Calculated properties

Within r2SCAN, the (001) face of Ba₃Er₂O₅Cl₂ [I4/mmm] (Cl-terminated, with Ba beneath, from the bulk band edges) (remark: 4f levels left out) is found to have a surface EA of 1.52 eV.

Ga₂PN [P4/mmm] (ε_biax = +1.2% in the (001) plane) was studied in PET-OMAD-S (machine-learned potential), where its strain energy per atom equals 3.055 meV per atom and its mean in-plane stress σ∥ (positive = tensile) equals 2.995 GPa.

Within r2SCAN, AgSbTe2 [R-3m] is found to have a calculated density of 7.09 g/cm^3, an E_hull (compound itself excluded from the hull) of 20 meV per atom, a cohesive energy (E_coh) of 2.59 eV/atom and a DOS(EF) of 0.22 per eV per atom. Experiment gives AgSbTe2 (Fm-3m) a density of 7.12 g/cm³ (composition possibly Ag19Sb29Te52).

intermetallic Mg₂ZnIn [P4/mmm] was studied in r2SCAN, where its product of resistivity and electron mean free path along the least favourable axis equals 8.78 ×10⁻¹⁶ Ω m².

Within HSE06, Cd6Te5Se [Cm] (+1.5% biaxial strain in the (010) plane) is found to have a lattice parameter a of 23.02 Å, a b-axis length of 4.530 Å, a unit-cell parameter c of 8.064 Å, a calculated density of 5.534 g/cm^3, a mean nearest-neighbour distance of 2.796 Å and a distance from selenium to the closest atom in its first coordination shell of 2.701 Å.

BaSe₂S [P4̄2₁m] was studied in r2SCAN, where its ordinary refractive index equals 2.593 and its refractive index for polarisation parallel to the c-axis equals 2.410.

melt-quenched amorphous aluminum silicon oxynitride (Si/(Al+Si) = 0.5, N/(N+O) = 0.35) was studied in r²SCAN+rVV10 (remark: a learned potential made the glass), where its mean Born charge of Al equals 2.77 e, its mean Born charge of N equals -2.20 e, its mean Born charge of O equals -1.88 e and its mean Born charge of Si equals 3.17 e.

Si on Se's site in SiSe2 [I-42d] was studied in DD-RSH-CAM, where its (2-/1-) level relative to the valence band maximum equals 3.40 eV and its (2-/1-) level's depth below the conduction band minimum equals 0.29 eV.

intermetallic Ca₂Mg₃Ga [R3̄m] was studied in r2SCAN, where its lattice parameter a equals 6.009 Å and its unit-cell parameter c equals 14.79 Å.

Within r2SCAN, intermetallic YZn₃Ga₂ [Immm] is found to have an yttrium electric field gradient (Vzz) of 4.64 ×10²¹ V/m² and an asymmetry parameter of the electric field gradient at Y of 0.77.

Within vdW-DF3-opt2, intermetallic MgYAu₂Ga₂ [P3̄m1] is found to have a volume per atom of 19.1 A^3/atom.

Within r²SCAN+rVV10, Na₃Pu₂SbTe₆ [C2/m] is found to have a hole effective mass along the a axis of 22 mₑ and a b-axis hole effective mass of 24 mₑ.

intermetallic Fe₂Co [C2/m] was studied in r2SCAN, where its product of resistivity and electron mean free path along the least favourable axis equals 10.7 ×10⁻¹⁶ Ω m² and its transport spin polarization equals 70 %.

Holes in RuP3 [P-1] was studied in r²SCAN+SOC (remark: The undoped crystal's own electrons and holes change the coefficient by 10 μV/K or more up to 10¹⁸ per cm³ at 900 K, and the second set's often at heavier doping and lower temperature too. Those values hang on the gap, and on giving electrons and holes the same relaxation time. r2SCAN usually makes a gap too narrow. HSE06 gives these bands a gap of 1.91 eV), where its thermopower S with 1e+18 carriers/cm³ at 600 K equals 714 μV K⁻¹, its thermopower S with 1e+19 carriers/cm³ at 600 K equals 516 μV K⁻¹, its thermopower S with 1e+20 carriers/cm³ at 600 K equals 321 μV K⁻¹ and its thermopower S with 1e+21 carriers/cm³ at 600 K equals 144 μV K⁻¹.

CrTi6O12 [P-1] was studied in r²SCAN+U, where its effective electron mass at 12° to the [11̄0] direction equals 6.8 mₑ, its electron effective mass along a direction 6° from the reciprocal axis c* equals 14 mₑ and its effective electron mass at 11° to the [110] direction equals 20 mₑ.

Within r2SCAN, the (010) face of BaCu(PO₄)F [P2₁2₁2₁] (terminated by a half layer of O, with a half layer of O, Cu, O, P, F, BaO, BaO, F, P, O, Cu, 2 O, 2 O and Cu beneath) is found to have an energy of the lowest unoccupied surface state below the CBM of 0.10 eV and a mean tensile surface stress (τ11 + τ22)/2 of -1.2 N/m.

Within HSE06, the lead platinum oxide PbPtO₄ [P2/m] (remark: doubtful) is found to have a calculated bandgap of 1.20 eV.

Within r2SCAN, the tantalum vanadium boride TaVB₃ [Cmcm] is found to have an absorption cross section per unit volume of a small sphere in water from 400 to 700 nm of 15 μm²/μm³ and an absorption cross section per unit volume of a small sphere in water from 700 to 1350 nm of 4.3 μm²/μm³.

Within LDA, GaAlNP [P3m1] is found to have a volume per atom of 14.8 A^3/atom.

Within PBEsol, intermetallic NbRhNi₄ [F4̄3m] is found to have an electronic DOS in a window of about ±0.4 eV centered on the Fermi energy of 1.192 states/eV per atom, an isotropic shear modulus μ (Hill approximation) of 121.9 GPa, an E_Hill of 315.2 GPa, a C11 of 410.3 GPa, a C12 of 175.3 GPa and a C44 of 124.9 GPa.

Within r2SCAN, intermetallic Mg₄Ni [I4/m] is found to have a bulk modulus B0 of 51 GPa.

the cesium sodium uranium sulfide Cs₃NaU₃S₈ [R3̄m] was studied in r²SCAN+rVV10, where its cesium 5p occupation number per atom equals 6.0, its centroid of the occupied Cs 5p PDOS (E_VBM = 0) equals -9.35 eV, its uranium 6d occupation number per atom equals 2.3, its uranium 5f occupation number per atom equals 2.9, its centroid of the occupied U 5f PDOS (E_VBM = 0) equals -0.96 eV and its sulfur 3p occupation number per atom equals 4.7.

Within r2SCAN, the sodium lanthanum mercury fluoride Na₂LaHgF₈ [P1̄] is found to have a fluorine 2p occupation number per atom of 5.6 and a centroid of the occupied F 2p PDOS (E_VBM = 0) of -1.72 eV.

Within HSE06+SOC, p-type conduction in Sr-celsian (SrAl₂Si₂O₈) [C2/c] (remark: The holes are so heavy that they may hop rather than move in bands, which the calculation assumes) is found to have a maximum power factor per unit relaxation time (PF/τ) at 300 K of 4.5 ×10¹⁰ W/(m K² s), a maximum power factor per unit relaxation time (PF/τ) at 600 K of 4.2 ×10¹⁰ W/(m K² s) and a maximum power factor per unit relaxation time (PF/τ) at 900 K of 5.4 ×10¹⁰ W/(m K² s).

Within r²SCAN+SOC, p-type conduction in C₃H₈CaNO₇P [P2₁] (remark: The holes are so heavy that they may hop rather than move in bands, which the calculation assumes) is found to have a thermopower S with 1e+18 carriers/cm³ at 600 K of 788 μV K⁻¹, a thermopower S with 1e+19 carriers/cm³ at 600 K of 589 μV K⁻¹, a thermopower S with 1e+20 carriers/cm³ at 600 K of 390 μV K⁻¹ and a thermopower S with 1e+21 carriers/cm³ at 600 K of 188 μV K⁻¹.

Within r²SCAN+rVV10, intermetallic BaIr₄Bi₁₂ [Im3̄] is found to have a modulus of elasticity in shear of 40.1 GPa, a Young's modulus of 104 GPa, a Poisson's ratio of 0.30, a calculated density of 12.1 g/cm^3, a bulk modulus B of 86.4 GPa and an AU of 0.61.

The 119Sn Mössbauer spectrum of intermetallic Ag₂Au₆Sn [C2/m] was studied in r2SCAN, where its Sn Mössbauer isomer shift with respect to CaSnO₃ or SnO₂ equals 2.20 mm/s, its electric quadrupole splitting at the tin nucleus equals -0.21 mm/s, its tin electric field gradient (Vzz) equals 2.44 ×10²¹ V/m² and its asymmetry parameter of the electric field gradient at Sn equals 0.36.

Within r²SCAN+rVV10, the tin sulfide SnS [Fddd] is found to have an E above hull of 62 meV per atom, a cohesive energy (E_coh) of 3.73 eV/atom, a calculated density of 5.07 g/cm^3 and an energy of formation including the spin-orbit interaction of -0.449 eV/atom. In the lab, SnS (Pnma) shows a cohesive energy of 682 kJ/mol (heats of formation) and a formation enthalpy of -0.5182 eV/atom (298 K). In the lab, SnS (herzenbergite, Pnma) shows a density of 5.197 g/cm³ (calculated from X-ray cell).

Within HSE06, the rubidium lithium zinc chloride RbLiZnCl₄ [P2₁/m] is found to have a calculated minimum direct band gap of 5.82 eV and a calculated fundamental gap including spin–orbit effects of 5.81 eV.

YBiS3 [P21/m] was studied in r²SCAN and r²SCAN+rVV10, where its low-frequency dielectric constant equals 17.9.

The (10-12) surface of EuCuAs [P63/mmc] (ending in CuAs over 2 Eu) was studied in r2SCAN, where its vertical relaxation of surface copper (negative towards the centre of the slab) equals -0.24 Å and its vertical relaxation of surface arsenic (negative towards the centre of the slab) equals -0.14 Å.

Within r²SCAN+rVV10, SnGe₂Se₆ [C2/c] is found to have a density-of-states mass of conduction electrons of 0.37 mₑ, a conduction-band effective DOS at 300 K of 5.7e+18 cm⁻³, an energy distance from the lowest conduction band to the next of 0.23 eV, a valence-band hole effective mass of 1.2 mₑ, a DOS effective mass m*_DOS (holes) of 2.0 mₑ and an effective density of states in the valence band at 300 K of 6.9e+19 cm⁻³.